First-principles data

Within r2SCAN+rVV10 with HSE06 band edges, the orthorhombic Ti9Se2(010)/trigonal lanthanum oxide (0001) contact (remark: this method failed a lab check: a barrier's change between two metals on one substrate) is found to have an n-type Schottky barrier height of 1.15 eV and a p-type Schottky barrier height of 4.13 eV.
Within r2SCAN with HSE06 band edges, AuAl2 on AlSb(001) (remark: this method failed a lab check: a barrier's change between two contacts on one III–V crystal; this method failed a lab check: a barrier's change between two nitrides or other such compounds on Si or Ge) is found to have an n-type Schottky barrier height of 0.932 eV and a p-type Schottky barrier height of 0.639 eV.
Pt7Cu on Si(001) was studied in r2SCAN with HSE06 band edges (remark: this method failed its lab check), where its n-type Schottky barrier height equals 0.62 eV and its p-type Schottky barrier height equals 0.50 eV.
Within r2SCAN+rVV10 with HSE06 band edges, the copper(110)/monolayer platinum diselenide junction (remark: this method failed a lab check: a barrier's change between two contacts, against spectra) is found to have an n-type Schottky barrier height of 0.880 eV and a p-type Schottky barrier height of 0.861 eV.